formula & space group & method & result \\
\hline
AuSb3 & I4/mmm & PBEsol & conventional cell volume 192.4 Å³; number of formula units Z 2 \\
In4TeSeS2 & No. 8 & r²SCAN+D3(BJ) & unit-cell volume 478.5 Å³; number of formula units Z 2 \\
Zr2Nb2AlGa & No. 99 & PBEsol & cell volume (6 atoms) 112.2 Å³ \\
In2Al2PAs3 & No. 8 & vdW-DF-cx & cell volume 398.2 Å³; number of atoms in the cell 16 \\
alpha-Si3N4 & P31c & non-SCC DFTB (tight binding) & volume of the unit cell 291.0 Å³; number of atoms in the cell 28 \\
Sn2SSe & No. 166 & LDA & unit cell volume (hexagonal axes) 292.4 Å³; number of formula units Z 3; volume per atom 24.36 Å³ \\
VCl3 (vanadium(III) chloride) & No. 148 & PBE & cell volume V (hexagonal axes, Z = 6) 679.4 Å³ \\
body-centered cubic tantalum & - & PET-MAD-S 1.6 (machine-learned potential) & cell volume (2 atoms) 36.25 Å³ \\
BaSr2Hg4 & No. 71 & r2SCAN & unit cell volume 462.7 Å³; number of atoms in the cell 14 \\
LuS (lutetium monosulfide) & No. 187 & r2SCAN & volume of the unit cell (Z = 1) 40.54 Å³; volume per atom 20.27 Å³ \\
HfTa3 & No. 65 & PET-OMAD-S (machine-learned potential) & conventional cell volume (Z = 2) 147.5 Å³; volume per atom 18.43 Å³ \\
BaSnN2 & No. 129 & r2SCAN & volume of the conventional unit cell 143.0 Å³; number of formula units Z 2; volume per atom 17.88 Å³ \\
Li3La & No. 123 & PBEsol & volume of the unit cell (Z = 1) 103.9 Å³ \\
TaPtSi & No. 62 & vdW-DF3-opt1 & unit cell volume (Z = 4) 180.9 Å³; volume per atom 15.07 Å³ \\
YCoW2O8 & No. 3 & r²SCAN+U & cell volume 285.6 Å³; number of atoms in the cell 24; volume per atom 11.90 Å³ \\
PdAuSn4 & No. 123 & PBEsol & volume of the unit cell (Z = 1) 141.0 Å³ \\
Pb3SnSe4 & P4/mmm & PBEsol & unit cell volume 222.1 Å³; number of formula units Z 1; volume per atom 27.77 Å³ \\
FePt2Mn & No. 12 & r2SCAN & conventional cell volume 116.0 Å³; number of formula units Z 2 \\
C12H12BIN8Pb & No. 2 & r²SCAN+rVV10 & unit cell volume 829.5 Å³; number of atoms in the cell 70; volume per atom 11.85 Å³ \\
TiVB2 & No. 26 & PET-OMAD-S (machine-learned potential) & volume of the unit cell 76.82 Å³; number of formula units Z 2 \\
CaS2O6 & R3 & HSE06+D3(BJ) & unit cell volume (hexagonal axes) 449.3 Å³; number of atoms in the cell 27 \\
Dy6Fe7Ga8Al8 & No. 139 & PBE & unit cell volume 977.3 Å³; number of formula units Z 2 \\
WTi3O8 & P2/m & PET-MAD-S 1.6 (machine-learned potential) & unit cell volume 127.5 Å³; number of atoms in the cell 12 \\
BaSrFeBiSe6 & F-43m & PBE & unit cell volume (Z = 4) 1146 Å³; volume per atom 28.64 Å³ \\